Simulation summary

r²SCAN gives BiSnIrO6 (P-31c) a N(E$_{F}$) of 0.34 per eV per atom.
r2SCAN+rVV10 shifted to the HSE06 gap gives PtC$_{10}$N$_{2}$H$_{10}$Cl$_{4}$ (C2/m, monoclinic) a refractive index n (λ → ∞) of 1.95, a high-frequency relative permittivity of 3.78, a n at 589 nm of 2.07, a long-wavelength birefringence of 0.432, a birefringence value (Δn) at λ = 589 nm of 0.487 and a photon energy at which the direct absorption coefficient reaches 1 μm⁻¹ of 2.05 eV.
r2SCAN+rVV10 gives Im-3m Na(110) on P63/mmc Er(10-11) a work of separation per unit area of 1.04 J/m², a smallest cross-interface atomic separation of 3.48 angstrom and a CPD of -0.403 eV.
r²SCAN predicts that Y3Co8Ga (R3m) has a Ga 4p electron count per atom (filled states) of 2.6 and a band center ε_4p − E$_{F}$ of occupied Ga states of -3.12 eV.
r²SCAN gives a neutral cobalt vacancy (V$_{Co}$) in Heusler Co$_{2}$HfSn (in the cobalt-rich limit) an unrelaxed formation energy E$_{f}$ of 0.98 eV and a change in net magnetic moment of -2.9 Bohr magnetons.
GGA-PBEsol predicts that AlGaInN$_{3}$ (Cc, monoclinic) has a calculated energy band gap of 1.3 eV.
r²SCAN predicts that Au$_{2}$Ge$_{4}$Pd (P2/m, monoclinic) has an imaginary part of the dielectric constant due to interband transitions at 3 eV of 12 and an imaginary part of the dielectric constant due to interband transitions at 5 eV of 7.1.
r²SCAN predicts that Mo$_{2}$RhTi$_{3}$ (P4/mmm, tetragonal) has a bulk modulus K of 191 GPa.
HSE gives a palladium atom occupying a zirconium site (Pd$_{Zr}$) in Zr–O glass (33.3 at.% Zr and 66.7 at.% O) (averaged over sites) (remark: this method failed its lab check; a learned potential made the glass) a (0/-2) CTL above the VBM of 1.95 eV, a (0/-2) CTL below the CBM of 3.26 eV, a (-2/-4) CTL above the VBM of 3.76 eV and a (-2/-4) CTL below the CBM of 1.44 eV.
HSE gives As$_{2}$In$_{4}$PSb (I$\bar{4}$2m, tetragonal) a calculated energy band gap of 0.5 eV.
r2SCAN+U gives AgMnF6 (P-1) an average Ag vibrational frequency ω$_{av}$ of 141 cm⁻¹, an average Mn vibrational frequency ω$_{av}$ of 372 cm⁻¹ and an average F vibrational frequency ω$_{av}$ of 314 cm⁻¹.
r²SCAN gives Cd$_{2}$SeTe$_{2}$Zn (I$\bar{4}$m2, tetragonal) a volume per atom of 31 Å^3/atom.
Boltzmann equation in r2SCAN gives Sb$_{2}$Zn (I4$_{1}$/amd, tetragonal) a r2SCAN BTE coherent share of κ$_{lat}$ at 300 K of 1.05 % and an average phonon linewidth-to-frequency ratio at 300 K from the Boltzmann transport equation with r2SCAN of 0.88 %.
HSE gives the Cu$_{2}$O$_{2}$S$_{2}$Sr$_{2}$Zn (101) surface (I4/mmm, tetragonal) (terminated by a half-occupied layer of ZnO, with S beneath, from the bulk band edges) a conduction band minimum below the vacuum level of 2.5 eV.
PET-MAD-S 1.6+D3(BJ) (machine-learned potential) predicts that F$_{6}$Na$_{8}$S (R$\bar{3}$, rhombohedral) has a volume per atom of 15 Å^3/atom.
r2SCAN+rVV10 predicts that Ba$_{4}$BiS$_{2}$ (Cmcm, orthorhombic) has a S 3p electron count per atom (filled states) of 5.5 and a band center ε_3p − E$_{F}$ of occupied S states of -3.62 eV.
GGA-PBEsol predicts that monoclinic YScMn$_2$CSi$_2$ (Cm, #8) has a density of electronic states g(E) within roughly 0.2 eV on either side of the Fermi level of 0.627 states/eV per atom, a spin polarization near E$_{F}$ of 13.40 %, a G$_{Hill}$ of 73.80 GPa, a VRH-averaged elastic modulus E of 189.6 GPa, a maximum site-projected spin moment of 0.743 Bohr magnetons and a ν$_{VRH}$ of 0.284.
r²SCAN predicts that Sr3ZnGa2 (Cmmm) has a Bader partial charge averaged over Sr sites of 1.26 e, a Bader partial charge averaged over Zn sites of -1.12 e and a Bader partial charge averaged over Ga sites of -1.33 e.
r²SCAN predicts that CuGa$_{2}$Hf$_{2}$Ni$_{3}$ (P3m1, trigonal) has a density of electronic states g(E) within roughly 0.4 eV on either side of the Fermi level of 0.449 states/eV per atom.
HSE predicts that CN$_{3}$Ta$_{3}$Ti (P4mm, tetragonal) has a density of electronic states g(E) within roughly 0.2 eV on either side of the Fermi level of 0.316 states/eV per atom.
HSE gives AgF$_{5}$Fe (C2/m, monoclinic) a formation energy from the elements of -2.0 eV/atom.
r2SCAN+rVV10 predicts that a Ti$_{2}$AlC(0001) (P6$_{3}$/mmc)/YAg(111) (Pm$\bar{3}$m) stack has a work of separation per unit area of 3.00 J/m², a smallest cross-interface atomic separation of 2.80 angstrom and a CPD of 1.33 eV.
r2SCAN+rVV10 gives Tl2Sb2Te (R-3m) a ρ of 7.90 g/cm3, an E$_{coh}$ of 2.72 eV/atom and a DOS at the Fermi level of 0.098 per eV per atom.
r²SCAN gives B$_{2}$Li$_{3}$O$_{6}$Sc (P2$_{1}$/c, monoclinic) (temperature: 300 K) a frequency at 50% cumulative lattice thermal conductivity for 100 nm grains of 95 cm⁻¹ and a frequency at 90% cumulative lattice thermal conductivity for 100 nm grains of 223 cm⁻¹.
r2SCAN+D3(BJ) predicts that BeCdGeO$_{4}$ (I$\bar{4}$, tetragonal) has an electron band mass of 0.33 mₑ.
spin-polarised G₀W₀@HSE06 (with r2SCAN+U's spin-orbit coupling added) predicts that FeO$_{12}$Ti$_{5}$ (F222, orthorhombic) (start: HSE06) has a HSE06+G0W0 band gap with spin-orbit coupling of 2.23 eV, a conduction band edge spin splitting (HSE06+G0W0 with SOC) of 0.00 eV and an energy of the lowest unoccupied d state above the CBM (G0W0 on HSE06, with SOC) of 0.00 eV.
r2SCAN with HSE06's shift gives amorphous In40Al26Sn21Zn13 oxide (remark: a learned potential made the glass) a refractive index n at λ = 633 nm of 1.982.
r2SCAN+rVV10 gives 3R-tungsten(IV) selenide an average volume of tungsten atoms by Bader partitioning of 14.2 Å3 and an average volume of selenium atoms by Bader partitioning of 24.0 Å3.
r2SCAN with HSE06 band edges gives Ga vacancy in Pr4Ga2O9 (P21/c) (site 4e at 0.28 0.69 0.87) (remark: further charges may be stable) a no-phonon line energy for electron trapping by the defect in charge state 0 of 2.76 eV, a Franck-Condon shift d$_{FC}$ for capture of an electron by a center of charge 0 of 1.53 eV, an average phonon energy ⟨ħω⟩ for electron trapping at a defect of charge 0 of 89 meV, a classical electron capture barrier for charge state 0 of 0.25 eV, a PL peak position for radiative electron capture by the 0 charge state of 1.23 eV and an emission bandwidth at 300 K for electron capture by a center of charge 0 of 0.90 eV.
r2SCAN+rVV10 gives the Bi$_{3}$La$_{4}$Se (111) surface (P2/c, monoclinic) a specific surface energy of 0.8 J/m².
r²SCAN gives the Ag$_{2}$CeO$_{3}$ (13$\bar{1}$) surface (C2/m, monoclinic) a specific surface energy of 0.5 J/m².
GGA-PBEsol predicts that TlHCl (I4/mmm) (remark: doubtful: two programs disagree under PBEsol) has a lowest zone-center optical phonon frequency (negative if imaginary) of -44.83 cm⁻¹ and a signed birefringence (n$_{ε}$ − n$_{ω}$) of -0.259.